Formula & Space group & System & Functional & Result & measured \\
\hline
tantalum dinitride & Amm2 & - & the learned potential PET-MAD, at its own relaxed structure and not DFT's & MLIP-relaxed volume 12.31 A^3/atom; ML-potential energy of formation for structures optimised with the same potential -0.872 eV/atom; formation energy with respect to competing phases, with relaxations and energies from the same ML interatomic potential 258 meV per atom & - \\
Zr$_2$MnIr$_3$Si$_4$ & P-4m2 & - & r²SCAN & n(Si 3p) per atom summed over filled states 2.9; occupied Si 3p band center relative to the Fermi level -4.29 eV & - \\
Ba$_2$Ga$_5$Al$_3$ & Ibam & - & r²SCAN & Ba-5d N(E$_F$) per eV per Ba atom 0.18; Ga-4s N(E$_F$) per eV per Ga atom 0.049; Ga-4p N(E$_F$) per eV per Ga atom 0.19; Al-3p N(E$_F$) per eV per Al atom 0.19 & - \\
PbNi$_2$GeO$_6$ & R3 & - & r2SCAN+U & unsigned on-site spin magnetic moment (Ni, w/ SOC) 1.67 μ_B & - \\
ScPSe$_3$S & P-1 & - & r2SCAN+rVV10 & elastic constant C$_{44}$ 6.2 GPa; elastic constant C$_{55}$ 10.2 GPa; elastic constant C$_{66}$ 18.8 GPa; elastic constant C$_{14}$ 1.7 GPa; elastic constant C$_{15}$ -3.9 GPa; elastic constant C$_{16}$ -17.9 GPa & - \\
MnS2 & R-3m & - & r2SCAN+rVV10 & energy above hull (E$_{hull}$) 0.0 meV per atom; energy of cohesion 4.00 eV/atom; ρ$_{calc}$ 3.57 g/cm^3 & MnS2 (hauerite, Pa-3): density 3.46 g/cm³ (specific gravity) \\
BaPt$_3$Cu$_2$ & P6/mmm & -2.4% strain applied along the [0001] axis & r²SCAN & average transverse strain 0.814 % & - \\
AuPS$_2$ & Pm & - & r2SCAN+D3(BJ) & softest optical mode frequency at q = 0 (negative if unstable) 103.6 cm⁻¹ & - \\